Compound & Space group & Case & Method & Remark & Result \\
\hline
K3(B12H12)I & R-3m & holes & HSE06+SOC & - & 900 K Seebeck coefficient when doped to 1e+18 carriers per cubic centimeter 772 μV/K; 900 K Seebeck coefficient when doped to 1e+19 carriers per cubic centimeter 574 μV/K; 900 K Seebeck coefficient when doped to 1e+20 carriers per cubic centimeter 375 μV/K; 900 K Seebeck coefficient when doped to 1e+21 carriers per cubic centimeter 173 μV/K \\
Zn2GeO4 & R-3 & holes & r²SCAN+SOC & The holes are so heavy that they may hop rather than move in bands, which the calculation assumes & 900 K Seebeck coefficient when doped to 1e+18 carriers per cubic centimeter 850 μV/K; 900 K Seebeck coefficient when doped to 1e+19 carriers per cubic centimeter 652 μV/K; 900 K Seebeck coefficient when doped to 1e+20 carriers per cubic centimeter 454 μV/K; 900 K Seebeck coefficient when doped to 1e+21 carriers per cubic centimeter 254 μV/K \\
jeremejevite (Al$_6$(BO$_3$)$_5$F$_3$) & - & conduction-band electrons & r²SCAN+SOC & - & 900 K Seebeck coefficient when doped to 1e+18 carriers per cubic centimeter -570 μV/K; 900 K Seebeck coefficient when doped to 1e+19 carriers per cubic centimeter -372 μV/K; 900 K Seebeck coefficient when doped to 1e+20 carriers per cubic centimeter -184 μV/K \\
SrWON2 & P1 & holes & r²SCAN+SOC & The undoped crystal's own electrons and holes change the coefficient by 10 μV/K or more up to 10¹⁹ per cm³ at 900 K, and the second set's often at heavier doping and lower temperature too. Those values hang on the gap, and on giving electrons and holes the same relaxation time. r2SCAN usually makes a gap too narrow. HSE06 gives these bands a gap of 1.41 eV & 900 K Seebeck coefficient when doped to 1e+18 carriers per cubic centimeter 53 μV/K; 900 K Seebeck coefficient when doped to 1e+19 carriers per cubic centimeter 477 μV/K; 900 K Seebeck coefficient when doped to 1e+20 carriers per cubic centimeter 323 μV/K; 900 K Seebeck coefficient when doped to 1e+21 carriers per cubic centimeter 134 μV/K \\
pyrite-type SnO$_2$ & - & conduction-band electrons & r²SCAN+SOC & - & 900 K Seebeck coefficient when doped to 1e+18 carriers per cubic centimeter -418 μV/K; 900 K Seebeck coefficient when doped to 1e+19 carriers per cubic centimeter -228 μV/K; 900 K Seebeck coefficient when doped to 1e+20 carriers per cubic centimeter -81 μV/K \\
Ba$_2$P$_7$Br & P2$_1$/m, no. 11 & conduction-band electrons & r²SCAN+SOC & - & 900 K Seebeck coefficient when doped to 1e+18 carriers per cubic centimeter -693 μV/K; 900 K Seebeck coefficient when doped to 1e+19 carriers per cubic centimeter -495 μV/K; 900 K Seebeck coefficient when doped to 1e+20 carriers per cubic centimeter -300 μV/K; 900 K Seebeck coefficient when doped to 1e+21 carriers per cubic centimeter -125 μV/K \\
MgZn$_2$S$_3$ & Cmc2$_1$, no. 36 & p-type conduction & r²SCAN+SOC & - & 900 K Seebeck coefficient when doped to 1e+18 carriers per cubic centimeter 760 μV/K; 900 K Seebeck coefficient when doped to 1e+19 carriers per cubic centimeter 562 μV/K; 900 K Seebeck coefficient when doped to 1e+20 carriers per cubic centimeter 365 μV/K; 900 K Seebeck coefficient when doped to 1e+21 carriers per cubic centimeter 177 μV/K \\
Mg$_6$Ge$_2$Si & Immm, no. 71 & conduction-band electrons & HSE06+SOC & - & 900 K Seebeck coefficient when doped to 1e+18 carriers per cubic centimeter -84 μV/K; 900 K Seebeck coefficient when doped to 1e+19 carriers per cubic centimeter -275 μV/K; 900 K Seebeck coefficient when doped to 1e+20 carriers per cubic centimeter -213 μV/K; 900 K Seebeck coefficient when doped to 1e+21 carriers per cubic centimeter -95 μV/K \\
SrRh$_2$B$_2$ & Fddd, no. 70 & p-type conduction & HSE06+SOC & - & 900 K Seebeck coefficient when doped to 1e+18 carriers per cubic centimeter 18 μV/K; 900 K Seebeck coefficient when doped to 1e+19 carriers per cubic centimeter 19 μV/K; 900 K Seebeck coefficient when doped to 1e+20 carriers per cubic centimeter 22 μV/K; 900 K Seebeck coefficient when doped to 1e+21 carriers per cubic centimeter 45 μV/K \\
Ba$_2$CaTeO$_6$ & Fm$\bar{3}$m, no. 225 & p-type conduction & r²SCAN+SOC & - & 900 K Seebeck coefficient when doped to 1e+18 carriers per cubic centimeter 855 μV/K; 900 K Seebeck coefficient when doped to 1e+19 carriers per cubic centimeter 656 μV/K; 900 K Seebeck coefficient when doped to 1e+20 carriers per cubic centimeter 458 μV/K; 900 K Seebeck coefficient when doped to 1e+21 carriers per cubic centimeter 260 μV/K \\
InS & Pnnm, no. 58 & p-type conduction & HSE06+SOC & - & 900 K Seebeck coefficient when doped to 1e+18 carriers per cubic centimeter 651 μV/K; 900 K Seebeck coefficient when doped to 1e+19 carriers per cubic centimeter 453 μV/K; 900 K Seebeck coefficient when doped to 1e+20 carriers per cubic centimeter 262 μV/K; 900 K Seebeck coefficient when doped to 1e+21 carriers per cubic centimeter 113 μV/K \\
CaSn$_2$O$_5$ & Cmcm, no. 63 & p-type conduction & HSE06+SOC & - & 900 K Seebeck coefficient when doped to 1e+18 carriers per cubic centimeter 819 μV/K; 900 K Seebeck coefficient when doped to 1e+19 carriers per cubic centimeter 621 μV/K; 900 K Seebeck coefficient when doped to 1e+20 carriers per cubic centimeter 423 μV/K; 900 K Seebeck coefficient when doped to 1e+21 carriers per cubic centimeter 224 μV/K \\
Bi$_2$Ge$_2$Te$_5$ & R3m, no. 160 & p-type conduction & r²SCAN+SOC & The undoped crystal's own electrons and holes change the coefficient by 10 μV/K or more up to 10¹⁹ per cm³ at 300 K, up to 10²⁰ at 600 K and up to 10²⁰ at 900 K, and the second set's often at heavier doping and lower temperature too. Those values, of which some even have their sign reversed, hang on the overlap, and on giving electrons and holes the same relaxation time. r2SCAN can close a real gap. HSE06 gives these bands no gap & 900 K Seebeck coefficient when doped to 1e+18 carriers per cubic centimeter -26 μV/K; 900 K Seebeck coefficient when doped to 1e+19 carriers per cubic centimeter -23 μV/K; 900 K Seebeck coefficient when doped to 1e+20 carriers per cubic centimeter 5 μV/K; 900 K Seebeck coefficient when doped to 1e+21 carriers per cubic centimeter 53 μV/K \\
SrAs$_2$O$_6$ & P6$_3$/mcm, no. 193 & p-type conduction & r²SCAN+SOC & The holes are so heavy that they may hop rather than move in bands, which the calculation assumes & 900 K Seebeck coefficient when doped to 1e+18 carriers per cubic centimeter 910 μV/K; 900 K Seebeck coefficient when doped to 1e+19 carriers per cubic centimeter 712 μV/K; 900 K Seebeck coefficient when doped to 1e+20 carriers per cubic centimeter 513 μV/K; 900 K Seebeck coefficient when doped to 1e+21 carriers per cubic centimeter 315 μV/K \\
ZnBeSe$_2$ & I$\bar{4}$2d, no. 122 & p-type conduction & r²SCAN+SOC & - & 900 K Seebeck coefficient when doped to 1e+18 carriers per cubic centimeter 673 μV/K; 900 K Seebeck coefficient when doped to 1e+19 carriers per cubic centimeter 475 μV/K; 900 K Seebeck coefficient when doped to 1e+20 carriers per cubic centimeter 284 μV/K; 900 K Seebeck coefficient when doped to 1e+21 carriers per cubic centimeter 130 μV/K \\
SrAg$_2$V$_4$O$_{12}$ & P4/nbm, no. 125 & conduction-band electrons & r²SCAN+SOC & The electrons are so heavy that they may hop rather than move in bands, which the calculation assumes & 900 K Seebeck coefficient when doped to 1e+18 carriers per cubic centimeter -836 μV/K; 900 K Seebeck coefficient when doped to 1e+19 carriers per cubic centimeter -638 μV/K; 900 K Seebeck coefficient when doped to 1e+20 carriers per cubic centimeter -439 μV/K; 900 K Seebeck coefficient when doped to 1e+21 carriers per cubic centimeter -240 μV/K \\
hexagonal Ge$_2$Sb$_2$Te$_5$ & P$\bar{3}$m1, no. 164 & p-type conduction & HSE06+SOC & - & 900 K Seebeck coefficient when doped to 1e+18 carriers per cubic centimeter -2 μV/K; 900 K Seebeck coefficient when doped to 1e+19 carriers per cubic centimeter 6 μV/K; 900 K Seebeck coefficient when doped to 1e+20 carriers per cubic centimeter 62 μV/K; 900 K Seebeck coefficient when doped to 1e+21 carriers per cubic centimeter 33 μV/K \\
ordered Ba$_{1.5}$Sr$_{0.5}$Sn & Ibam, no. 72 & p-type conduction & HSE06+SOC & - & 900 K Seebeck coefficient when doped to 1e+18 carriers per cubic centimeter 43 μV/K; 900 K Seebeck coefficient when doped to 1e+19 carriers per cubic centimeter 143 μV/K; 900 K Seebeck coefficient when doped to 1e+20 carriers per cubic centimeter 190 μV/K; 900 K Seebeck coefficient when doped to 1e+21 carriers per cubic centimeter 64 μV/K \\
YAl$_3$C$_3$ & P6$_3$/mmc, no. 194 & conduction-band electrons & r²SCAN+SOC & The undoped crystal's own electrons and holes change the coefficient by 10 μV/K or more up to 10¹⁸ per cm³ at 300 K, up to 10¹⁹ at 600 K and up to 10²⁰ at 900 K, and the second set's often at heavier doping and lower temperature too. Those values hang on the gap, and on giving electrons and holes the same relaxation time. r2SCAN usually makes a gap too narrow. HSE06 gives these bands a gap of 0.60 eV & 900 K Seebeck coefficient when doped to 1e+18 carriers per cubic centimeter -97 μV/K; 900 K Seebeck coefficient when doped to 1e+19 carriers per cubic centimeter -146 μV/K; 900 K Seebeck coefficient when doped to 1e+20 carriers per cubic centimeter -219 μV/K; 900 K Seebeck coefficient when doped to 1e+21 carriers per cubic centimeter -87 μV/K \\
Ca$_3$UO$_6$ & R$\bar{3}$, no. 148 & conduction-band electrons & HSE06+SOC & The electrons are so heavy that they may hop rather than move in bands, which the calculation assumes & 900 K Seebeck coefficient when doped to 1e+18 carriers per cubic centimeter -811 μV/K; 900 K Seebeck coefficient when doped to 1e+19 carriers per cubic centimeter -613 μV/K; 900 K Seebeck coefficient when doped to 1e+20 carriers per cubic centimeter -414 μV/K; 900 K Seebeck coefficient when doped to 1e+21 carriers per cubic centimeter -210 μV/K \\
Ag$_2$GeTeS$_2$ & Imm2, no. 44 & conduction-band electrons & r²SCAN+SOC & The undoped crystal's own electrons and holes change the coefficient by 10 μV/K or more up to 10¹⁸ per cm³ at 600 K and up to 10¹⁹ at 900 K, and the second set's often at heavier doping and lower temperature too. Those values hang on the gap, and on giving electrons and holes the same relaxation time. r2SCAN usually makes a gap too narrow. HSE06 gives these bands a gap of 0.97 eV & 900 K Seebeck coefficient when doped to 1e+18 carriers per cubic centimeter -220 μV/K; 900 K Seebeck coefficient when doped to 1e+19 carriers per cubic centimeter -321 μV/K; 900 K Seebeck coefficient when doped to 1e+20 carriers per cubic centimeter -215 μV/K; 900 K Seebeck coefficient when doped to 1e+21 carriers per cubic centimeter -71 μV/K \\
dolomite-type CaSn(BO$_3$)$_2$ & - & conduction-band electrons & HSE06+SOC & - & 900 K Seebeck coefficient when doped to 1e+18 carriers per cubic centimeter -606 μV/K; 900 K Seebeck coefficient when doped to 1e+19 carriers per cubic centimeter -409 μV/K; 900 K Seebeck coefficient when doped to 1e+20 carriers per cubic centimeter -220 μV/K; 900 K Seebeck coefficient when doped to 1e+21 carriers per cubic centimeter -81 μV/K \\
SrV2F12 & P-4m2 & electrons & HSE06+SOC & The electrons are so heavy that they may hop rather than move in bands, which the calculation assumes & 900 K Seebeck coefficient when doped to 1e+18 carriers per cubic centimeter -864 μV/K; 900 K Seebeck coefficient when doped to 1e+19 carriers per cubic centimeter -665 μV/K; 900 K Seebeck coefficient when doped to 1e+20 carriers per cubic centimeter -467 μV/K; 900 K Seebeck coefficient when doped to 1e+21 carriers per cubic centimeter -269 μV/K \\
Zr$_2$TiNi$_2$Pd$_2$As$_4$ & Pm, no. 6 & conduction-band electrons & HSE06+SOC & - & 900 K Seebeck coefficient when doped to 1e+18 carriers per cubic centimeter -2 μV/K; 900 K Seebeck coefficient when doped to 1e+19 carriers per cubic centimeter -2 μV/K; 900 K Seebeck coefficient when doped to 1e+20 carriers per cubic centimeter -10 μV/K; 900 K Seebeck coefficient when doped to 1e+21 carriers per cubic centimeter -57 μV/K \\